Computed values

With r2SCAN+rVV10, we obtain for Cs₃Pa₂Se₅F₂ (space group I4/mmm, tetragonal) a Cs 5p PDOS per atom integrated over occupied states of 6.0, an occupied Cs 5p band center relative to the Fermi level of -9.30 eV, a Pa 6d PDOS per atom integrated over occupied states of 2.0, an occupied Pa 6d band center relative to the Fermi level of -3.73 eV, a Pa 5f PDOS per atom integrated over occupied states of 1.7 and an occupied Pa 5f band center relative to the Fermi level of -1.83 eV.
With DFT-r2SCAN, we obtain for Ca₃Sc₂HfAs₆ (space group C2/m, monoclinic) a Sc 3d PDOS per atom integrated over occupied states of 1.7, a Hf 5d PDOS per atom integrated over occupied states of 2.8, an As 4s PDOS per atom integrated over occupied states of 1.7, an occupied As 4s band center relative to the Fermi level of -9.80 eV, an As 4p PDOS per atom integrated over occupied states of 4.3 and an occupied As 4p band center relative to the Fermi level of -1.65 eV.
Calculations on Ti₄CoGa₃ (space group P4/mmm, tetragonal) with DFT-r2SCAN yield a Ti 3d PDOS per atom integrated over occupied states of 3.0, an occupied Ti 3d band center relative to the Fermi level of -1.63 eV, a Co 3d PDOS per atom integrated over occupied states of 7.8, an occupied Co 3d band center relative to the Fermi level of -2.34 eV, a Ga 4s PDOS per atom integrated over occupied states of 1.1 and an occupied Ga 4s band center relative to the Fermi level of -6.94 eV.
Calculations on La₃YbCu₂O₈ (space group P4mm, tetragonal) with r2SCAN+U yield an Yb 4f PDOS per atom integrated over occupied states of 13.1, a normalized first moment of the occupied Yb 4f projected density of states about the VBM of -1.33 eV, a Cu 3d PDOS per atom integrated over occupied states of 9.2, a normalized first moment of the occupied Cu 3d projected density of states about the VBM of -3.99 eV, an O 2p PDOS per atom integrated over occupied states of 4.8 and a normalized first moment of the occupied O 2p projected density of states about the VBM of -1.91 eV.
With r2SCAN+rVV10, we obtain for Ba₆Rh₂PBr₃ (space group C2/m, monoclinic) a Ba 5p PDOS per atom integrated over occupied states of 6.0, a normalized first moment of the occupied Ba 5p projected density of states about the VBM of -13.07 eV, a Rh 4d PDOS per atom integrated over occupied states of 9.2, a normalized first moment of the occupied Rh 4d projected density of states about the VBM of -0.71 eV, a P 3p PDOS per atom integrated over occupied states of 4.9 and a normalized first moment of the occupied P 3p projected density of states about the VBM of -0.83 eV.
With DFT-r2SCAN, we obtain for CuZn3 (space group Pmmn) a Cu 3d PDOS per atom integrated over occupied states of 9.8, an occupied Cu 3d band center relative to the Fermi level of -3.52 eV, a Zn 3d PDOS per atom integrated over occupied states of 10 and an occupied Zn 3d band center relative to the Fermi level of -7.93 eV.
Calculations on Sc₃Pt₂Ga₃ (space group P-62m, hexagonal) with DFT-r2SCAN yield a Sc 3d PDOS per atom integrated over occupied states of 1.8, an occupied Sc 3d band center relative to the Fermi level of -2.57 eV, a Pt 5d PDOS per atom integrated over occupied states of 9.0, an occupied Pt 5d band center relative to the Fermi level of -3.94 eV, a Ga 4s PDOS per atom integrated over occupied states of 1.2 and an occupied Ga 4s band center relative to the Fermi level of -6.35 eV.
With DFT-r2SCAN, we obtain for V₃Si₂ (space group P4/mbm, tetragonal) a V 3d PDOS per atom integrated over occupied states of 4.1, an occupied V 3d band center relative to the Fermi level of -2.11 eV, a Si 3p PDOS per atom integrated over occupied states of 3.0 and an occupied Si 3p band center relative to the Fermi level of -4.25 eV.
Calculations on TiRhSn (space group P-62m) with DFT-r2SCAN yield a Ti 3d PDOS per atom integrated over occupied states of 2.8, an occupied Ti 3d band center relative to the Fermi level of -2.23 eV, a Rh 4d PDOS per atom integrated over occupied states of 8.4, an occupied Rh 4d band center relative to the Fermi level of -3.21 eV, a Sn 5s PDOS per atom integrated over occupied states of 1.3 and an occupied Sn 5s band center relative to the Fermi level of -8.76 eV.
With r2SCAN+rVV10, we obtain for CH₅O₃P (space group P2₁/c, monoclinic) a C 2p PDOS per atom integrated over occupied states of 3.6, a normalized first moment of the occupied C 2p projected density of states about the VBM of -3.02 eV, a H 1s PDOS per atom integrated over occupied states of 0.6, a normalized first moment of the occupied H 1s projected density of states about the VBM of -5.45 eV, a P 3p PDOS per atom integrated over occupied states of 1.4 and a normalized first moment of the occupied P 3p projected density of states about the VBM of -5.32 eV.
Calculations on ferric borate (FeBO₃) (space group Pnma, orthorhombic) with r2SCAN+U yield a Fe 3d PDOS per atom integrated over occupied states of 5.6, a normalized first moment of the occupied Fe 3d projected density of states about the VBM of -5.88 eV, a B 2p PDOS per atom integrated over occupied states of 1.0, a normalized first moment of the occupied B 2p projected density of states about the VBM of -5.03 eV, an O 2p PDOS per atom integrated over occupied states of 5.0 and a normalized first moment of the occupied O 2p projected density of states about the VBM of -3.27 eV.
With DFT-r2SCAN, we obtain for perovskite praseodymium scandium oxide a Pr 5d PDOS per atom integrated over occupied states of 1.2, a normalized first moment of the occupied Pr 5d projected density of states about the VBM of -2.09 eV, a Sc 3d PDOS per atom integrated over occupied states of 1.2, a normalized first moment of the occupied Sc 3d projected density of states about the VBM of -2.12 eV, an O 2p PDOS per atom integrated over occupied states of 4.9 and a normalized first moment of the occupied O 2p projected density of states about the VBM of -1.51 eV.
Calculations on CuPSe₄ (space group C2/c, monoclinic) with r2SCAN+rVV10 yield a Cu 3d PDOS per atom integrated over occupied states of 9.5, a normalized first moment of the occupied Cu 3d projected density of states about the VBM of -2.98 eV, a P 3p PDOS per atom integrated over occupied states of 2.9, a Se 4p PDOS per atom integrated over occupied states of 4.4 and a normalized first moment of the occupied Se 4p projected density of states about the VBM of -2.43 eV.
Calculations on Sn₃(PO₄)F₃ (space group R3, rhombohedral) with DFT-r2SCAN yield an O 2p PDOS per atom integrated over occupied states of 5.0, a normalized first moment of the occupied O 2p projected density of states about the VBM of -3.50 eV, a F 2p PDOS per atom integrated over occupied states of 5.6 and a normalized first moment of the occupied F 2p projected density of states about the VBM of -4.09 eV.
Calculations on La₃Mg₂Pt₃In (space group Amm2, orthorhombic) with DFT-r2SCAN yield a La 5d PDOS per atom integrated over occupied states of 2.3, an occupied La 5d band center relative to the Fermi level of -2.42 eV, a La 4f PDOS per atom integrated over occupied states of 0.2, an occupied La 4f band center relative to the Fermi level of -2.04 eV, a Pt 5d PDOS per atom integrated over occupied states of 9.1 and an occupied Pt 5d band center relative to the Fermi level of -3.35 eV.
With DFT-r2SCAN, we obtain for Tl2BeF4 (space group Pnma) a Tl 6s PDOS per atom integrated over occupied states of 1.8, a normalized first moment of the occupied Tl 6s projected density of states about the VBM of -1.66 eV, a Tl 6p PDOS per atom integrated over occupied states of 0.4, a normalized first moment of the occupied Tl 6p projected density of states about the VBM of -3.00 eV, a F 2p PDOS per atom integrated over occupied states of 5.6 and a normalized first moment of the occupied F 2p projected density of states about the VBM of -2.61 eV.
With r2SCAN+U, we obtain for Mn₂Fe(PO₄)₃ (space group C2/c, monoclinic) an O 2p PDOS per atom integrated over occupied states of 5.1 and a normalized first moment of the occupied O 2p projected density of states about the VBM of -3.88 eV.
With DFT-r2SCAN, we obtain for Sc₂Fe₃Ge (space group P6₃/mmc, hexagonal) a Sc 3d PDOS per atom integrated over occupied states of 1.9, an occupied Sc 3d band center relative to the Fermi level of -1.80 eV, a Fe 3d PDOS per atom integrated over occupied states of 6.8, an occupied Fe 3d band center relative to the Fermi level of -2.32 eV, a Ge 4s PDOS per atom integrated over occupied states of 1.4 and an occupied Ge 4s band center relative to the Fermi level of -9.40 eV.
Calculations on Fe₂Co₂Ni₅ (space group C2/m, monoclinic) with DFT-r2SCAN yield a Fe 3d PDOS per atom integrated over occupied states of 6.6, an occupied Fe 3d band center relative to the Fermi level of -3.37 eV, a Co 3d PDOS per atom integrated over occupied states of 7.8, an occupied Co 3d band center relative to the Fermi level of -2.81 eV, a Ni 3d PDOS per atom integrated over occupied states of 8.8 and an occupied Ni 3d band center relative to the Fermi level of -2.43 eV.
Calculations on Ba₆In₅N (space group R-3c, rhombohedral) with DFT-r2SCAN yield a N 2p PDOS per atom integrated over occupied states of 4.7 and an occupied N 2p band center relative to the Fermi level of -1.93 eV.
Calculations on Mn2Si (space group P63/mmc) with DFT-r2SCAN yield a Mn 3d PDOS per atom integrated over occupied states of 5.9, an occupied Mn 3d band center relative to the Fermi level of -2.52 eV, a Si 3p PDOS per atom integrated over occupied states of 3.2 and an occupied Si 3p band center relative to the Fermi level of -4.32 eV.
With DFT-r2SCAN, we obtain for V6WRu5 (space group Cmmm) a V 3d PDOS per atom integrated over occupied states of 3.8, an occupied V 3d band center relative to the Fermi level of -2.66 eV, a W 5d PDOS per atom integrated over occupied states of 5.1, an occupied W 5d band center relative to the Fermi level of -2.85 eV, a Ru 4d PDOS per atom integrated over occupied states of 7.3 and an occupied Ru 4d band center relative to the Fermi level of -3.53 eV.
Calculations on Mg₃Nb₂O₈ (space group Cmce, orthorhombic) with DFT-r2SCAN yield a Nb 4d PDOS per atom integrated over occupied states of 2.6, a normalized first moment of the occupied Nb 4d projected density of states about the VBM of -3.16 eV, an O 2p PDOS per atom integrated over occupied states of 5.1 and a normalized first moment of the occupied O 2p projected density of states about the VBM of -2.00 eV.
With r2SCAN+U, we obtain for K3Na3NiF8 (space group R-3m) a K 3p PDOS per atom integrated over occupied states of 6.0, a normalized first moment of the occupied K 3p projected density of states about the VBM of -10.99 eV, a Ni 3d PDOS per atom integrated over occupied states of 8.2, a normalized first moment of the occupied Ni 3d projected density of states about the VBM of -1.37 eV, a F 2p PDOS per atom integrated over occupied states of 5.8 and a normalized first moment of the occupied F 2p projected density of states about the VBM of -1.98 eV.
Calculations on NaGa(SeO₄)₂ (space group C2/m, monoclinic) with DFT-r2SCAN yield an O 2p PDOS per atom integrated over occupied states of 4.9 and a normalized first moment of the occupied O 2p projected density of states about the VBM of -2.43 eV.
With DFT-r2SCAN, we obtain for Y₂CuInS₄ (space group Cmcm, orthorhombic) an Y 4d PDOS per atom integrated over occupied states of 1.8, a Cu 3d PDOS per atom integrated over occupied states of 9.7, a normalized first moment of the occupied Cu 3d projected density of states about the VBM of -2.29 eV, an In 5s PDOS per atom integrated over occupied states of 1.9, a normalized first moment of the occupied In 5s projected density of states about the VBM of -3.02 eV and an In 5p PDOS per atom integrated over occupied states of 0.9.
With r2SCAN+rVV10, we obtain for 2H-TaTe2 (space group P63/mmc) a Ta 5d PDOS per atom integrated over occupied states of 4.0, an occupied Ta 5d band center relative to the Fermi level of -2.44 eV, a Te 5s PDOS per atom integrated over occupied states of 1.8, an occupied Te 5s band center relative to the Fermi level of -11.26 eV, a Te 5p PDOS per atom integrated over occupied states of 4.2 and an occupied Te 5p band center relative to the Fermi level of -2.91 eV.
Calculations on Cs₃TlCe₂Se₆ (space group C2/m, monoclinic) with r2SCAN+rVV10 yield a Cs 5p PDOS per atom integrated over occupied states of 6.0, a normalized first moment of the occupied Cs 5p projected density of states about the VBM of -8.48 eV, a Tl 6s PDOS per atom integrated over occupied states of 1.9, a normalized first moment of the occupied Tl 6s projected density of states about the VBM of -3.77 eV, a Tl 6p PDOS per atom integrated over occupied states of 1.1 and a Ce 5d PDOS per atom integrated over occupied states of 2.1.
With DFT-r2SCAN, we obtain for TiPd₆Te (space group P4/mmm, tetragonal) a Ti 3d PDOS per atom integrated over occupied states of 2.6, an occupied Ti 3d band center relative to the Fermi level of -2.66 eV, a Pd 4d PDOS per atom integrated over occupied states of 9.3, an occupied Pd 4d band center relative to the Fermi level of -2.96 eV, a Te 5s PDOS per atom integrated over occupied states of 1.8 and an occupied Te 5s band center relative to the Fermi level of -12.30 eV.
With DFT-r2SCAN, we obtain for Tl₂ThTeO₆ (space group Fm-3m, cubic) a Th 5f PDOS per atom integrated over occupied states of 0.7, a normalized first moment of the occupied Th 5f projected density of states about the VBM of -2.77 eV, a Te 5s PDOS per atom integrated over occupied states of 0.7, a normalized first moment of the occupied Te 5s projected density of states about the VBM of -9.76 eV, a Te 5p PDOS per atom integrated over occupied states of 1.2 and a normalized first moment of the occupied Te 5p projected density of states about the VBM of -5.81 eV.
With DFT-r2SCAN, we obtain for Ti₄FeCo₅ (space group P4/mmm, tetragonal) a Ti 3d PDOS per atom integrated over occupied states of 3.0, an occupied Ti 3d band center relative to the Fermi level of -2.41 eV, a Fe 3d PDOS per atom integrated over occupied states of 6.6, an occupied Fe 3d band center relative to the Fermi level of -3.65 eV, a Co 3d PDOS per atom integrated over occupied states of 7.8 and an occupied Co 3d band center relative to the Fermi level of -2.72 eV.
With r2SCAN+rVV10, we obtain for SrCaY4S8 (space group R3m) an Y 4d PDOS per atom integrated over occupied states of 1.7, a S 3p PDOS per atom integrated over occupied states of 5.0 and a normalized first moment of the occupied S 3p projected density of states about the VBM of -1.36 eV.